First-principles data

When Zn$_{2}$BaPAs (space group #99) is calculated with DFT (r2SCAN), the cell volume is 129.4 Å³ and the number of formula units Z is 1.
When RbCs$_{3}$Te$_{2}$Cl$_{8}$Br$_{4}$ (space group #115) is calculated with hybrid DFT (HSE06), the cell volume is 641.3 Å³ and the number of formula units Z is 1.
When Zn$_{3}$Sc$_{2}$Y (space group #123) is calculated with DFT (r2SCAN), the cell volume is 118.8 Å³ and the number of formula units Z is 1.
We ran SCAN on PbAuPdZr (space group #216) and found that its cell volume (16 atoms) is 312.1 Å³.
We ran DFT (r2SCAN) on MnLiN (space group #216) and found that its cell volume (12 atoms) is 119.5 Å³ and its volume per atom is 9.960 Å³.
We ran DFT (r2SCAN) on sodalite-type Al$_{6}$Sr$_{4}$O$_{12}$Te and found that its cell volume is 829.7 Å³, its number of formula units Z is 2 and its volume per atom is 18.04 Å³.
We ran DFT (r2SCAN) on Th$_{3}$GeO$_{8}$ (space group #121) and found that its cell volume is 340.3 Å³ and its number of atoms in the cell is 24.
We ran PET-MAD-S 1.6+D3(BJ) (machine-learned potential) on 4H-PbI$_{2}$ and found that its cell volume is 255.9 Å³ and its number of formula units Z is 2.
We ran hybrid DFT (HSE06) on Sn2Ge3Se6 (space group C2) and found that its cell volume is 580.9 Å³ and its number of atoms in the cell is 22.
When VMnO$_{4}$ (space group #26) is calculated with DFT (r2SCAN), the cell volume is 124.7 Å³ and the number of formula units Z is 2.
We ran r2SCAN+D4 on In$_{3}$Hg$_{2}$Ag$_{3}$Te$_{6}$Se$_{2}$ (space group #1) and found that its cell volume (Z = 1) is 518.6 Å³.
We ran DFT (PBEsol) on PdRu$_{5}$Ge$_{2}$Si (space group #38) and found that its cell volume is 251.8 Å³, its number of formula units Z is 2 and its volume per atom is 13.99 Å³.
When claudetite I (As$_{2}$O$_{3}$) is calculated with MACE-MPA-0+D3(BJ) (machine-learned potential), the cell volume (20 atoms) is 330.9 Å³.
When 3R-CuLaO$_{2}$ is calculated with PBE0, the cell volume (hexagonal axes) is 217.0 Å³ and the number of formula units Z is 3.
When Xe (space group #69) is calculated with rVV10, the cell volume is 477.1 Å³ and the number of atoms in the cell is 8.
When KSi$_{4}$Se$_{10}$H$_{3}$ (space group #2) is calculated with r2SCAN+rVV10, the cell volume (36 atoms) is 909.7 Å³.